First-principles data

Task: estimate the r2SCAN+rVV10 result for PSi (space group C2/m).
Answer: K0 35 GPa

Task: estimate the r2SCAN+rVV10 with HSE06 band edges result for Pr on Ca's site in BaCaZnP2 (space group Cmc21) (in the growth that favours it most).
Answer: formation energy E_f of the defect with charge +1 for a Fermi level at the top of the valence band -0.41 eV and formation energy E_f of the defect with charge 0 for a Fermi level at the top of the valence band 0.77 eV

Q: What does r2SCAN+rVV10 give for AgAsK2 (space group Cmcm)?
A: The high-frequency edge of the phonon DOS is 241 cm-1, the highest LO phonon frequency at Γ is 241 cm-1, the first moment of the normalized phonon density of states is 109 cm-1, the Debye temperature from the mean phonon frequency is 210 K, the max. phononic bandgap width is 0 cm-1 and the zero-point vibrational energy is 20.3 meV/atom.

Q: What does r2SCAN give for AlOSc3 (space group Pm-3m)?
A: The phonon energy ħω below which 50% of the resistivity ρ(77 K) arises is 22 meV.

Q: What does r2SCAN give for CuHfIrZr (space group F-43m)?
A: The rigidity modulus is 42.8 GPa, the elastic modulus is 118 GPa, the Poisson's ratio (μ) is 0.39, the mass density is 12.6 g cm⁻³, the bulk modulus (K) is 172 GPa and the elastic anisotropy (universal index) is 0.12.

Task: estimate the r2SCAN result for N on O's site next to Y on Ge's site in alpha-quartz GeO2 (space group P3121) (remark: N_O–Y_Ge can rearrange into a lower defect).
Answer: (0/−) charge transition level above the VBM 2.52 eV and (−/2−) charge transition level above the VBM 2.76 eV

Q: What does HSE06 give for BiIn2Te4 (space group P4/nnc)?
A: The theoretical E_gap is 1.54 eV.

Task: estimate the HSE06+BSE result for vacancy-ordered double perovskite Cl6Rb2Sn (space group Fm-3m).
Answer: Eb^exc of the direct-exciton ground state 1.362 eV

Task: estimate the HSE06 result for Al2KO6Ta (space group R-3).
Answer: theoretical smallest valence-to-conduction band gap at the same k-point 6.060 eV

Task: estimate the r2SCAN+rVV10 with HSE06 band edges result for a F atom occupying a S lattice site (F_S) in Ag2In2SSe3 (space group C2) (in the growth regime where the defect forms most readily) (remark: further charges may be stable).
Answer: formation energy E_f of the defect with charge +1 for a Fermi level at the top of the valence band 0.50 eV and formation energy E_f of the defect with charge -1 for a Fermi level at the top of the valence band 2.72 eV

Task: estimate the r2SCAN result for AlRu3Sc2 (space group P63/mmc).
Answer: interband part of Im ε(ω) at a photon energy of 3 eV 18 and interband part of Im ε(ω) at a photon energy of 5 eV 6.9

Task: estimate the r2SCAN result for As2Pd3Sr (space group C2/m).
Answer: worst-axis ρ0λ 29.2 ×10⁻¹⁶ Ω m²

Q: What does r2SCAN give for Ba3P2Pd9Sb (space group P-3m1)?
A: The L* is 67, the a* coordinate in CIELAB color space is -4, the b* is 0.00 and the CIELAB chroma is 4.

Q: What does r2SCAN with HSE06 band edges give for a N atom occupying an O lattice site (N_O) in La2O9Se3 (space group Pnma) (defect on 8d at 0.07, 0.04, 0.85, under the growth conditions where it forms most easily) (remark: further charges may be stable)?
A: The energy of defect formation with the Fermi level at the gap centre is 3.20 eV.

Task: estimate the r2SCAN result for BaAgMnSe3 (space group P21/m).
Answer: magnetic moment per atom 0.67 μB/atom

Q: What does r2SCAN give for AuPdTi2 (space group P4/mmm)?
A: The antiferromagnetic-to-paramagnetic transition temperature is 155 K, the molecular-field ordering temperature is 368 K and the bandwidth of spin-wave excitations is 571 meV.

Q: What does r2SCAN give for Ir2FeAl (space group Fm-3m)?
A: The fractional change in magnetic moment per fractional change in volume is 0.29.

Q: What does r2SCAN give for Al2As4Ba2Mg (space group C2/m)?
A: The formation energy from the elements is -1.00 eV per atom.

Q: What does GW (G0W0 from r2SCAN) give for Ag3SbSe3 (space group R3c)?
A: The theoretical smallest valence-to-conduction band gap at the same k-point is 2.071 eV.

Task: estimate the r2SCAN result for FeInPt6 (space group P4/mmm).
Answer: average Bader volume of Fe 9.5 Å^3, average Bader volume of Pt 16.9 Å^3 and average Bader volume of In 12.8 Å^3

Q: What does r2SCAN give for AlB5Cr4 (space group Cmcm) (element: Al)?
A: The specific surface energy of the easiest face in its most favourable termination is 1.78 J/m2 and the Al fraction of the lowest-energy surface in top view is 88 %.

Task: estimate the r2SCAN + SOC result for BaK4O9Si3 (space group Ama2).
Answer: r2SCAN+SOC band gap 5.01 eV

Q: What does r2SCAN+rVV10 shifted to the HSE06 gap give for CuF3 (space group C2/m)?
A: The refractive index at 589 nm normal to the ab plane is 1.74, the RI at 589 nm (along a) is 1.88 and the refractive index for 589 nm light polarised parallel to the b-axis is 1.88.

Q: What does r2SCAN with HSE06 band edges give for a Sb atom occupying a Te lattice site (Sb_Te) in Cu2Te3Ti (space group C2/m) (most favourable growth environment for this defect, position 4i, (x, y, z) = (0.25, 0, 0.21))?
A: The energy of defect formation with the Fermi level at the gap centre is 0.32 eV.